hexagonal Ti$_{9}$Cr$_{4}$Ni (P6$_{3}$/mmc, no. 194) | r2SCAN | EFG tensor eigenvalue V$_{zz}$ for Ni 8.96 ×10²¹ V/m² | Ni quadrupolar asymmetry parameter η$_{Q}$ 0.00 | Ni quadrupolar coupling magnitude 35.1 MHz | highest nuclear quadrupole resonance frequency of nickel 17.5 MHz
orthorhombic ZrTi$_{2}$Rh (Immm, no. 71) | r2SCAN | EFG tensor eigenvalue V$_{zz}$ for Zr -3.42 ×10²¹ V/m² | Zr quadrupolar asymmetry parameter η$_{Q}$ 1 | Zr quadrupolar coupling magnitude 14.5 MHz | highest nuclear quadrupole resonance frequency of zirconium 3.85 MHz | EFG tensor eigenvalue V$_{zz}$ for Ti -2.18 ×10²¹ V/m² | Ti quadrupolar asymmetry parameter η$_{Q}$ 0.88